crystal & symmetry & theory & volume of the unit cell (hexagonal axes, 36 atoms) [Å³] \\
\hline
BaAlGaB$_{2}$O$_{7}$ & #146 & SevenNet-0+D3(BJ) (machine-learned potential) & 556.7 \\